Computed values

Pb2Sn2S3Te (Pmm2) was studied in PET-OMat-S (machine-learned potential), where its unit-cell volume equals 228.0 Å³, its number of atoms in the cell equals 8 and its volume per atom equals 28.50 Å³.

Ca8In16O31Se (R3m, rhombohedral) was studied in r2SCANh, where its cell volume V (hexagonal axes) equals 2411 Å³ and its number of atoms in the cell equals 168.

Cs2Bi2GeTe5 (R3m, rhombohedral) was studied in r2SCAN+rVV10, where its volume of the conventional unit cell (hexagonal axes) equals 1119 Å³ and its number of formula units Z equals 3.

RhNi2Al3 (P-3m1, trigonal) was studied in vdW-DF3-opt1, where its unit cell volume (Z = 1) equals 74.73 Å³.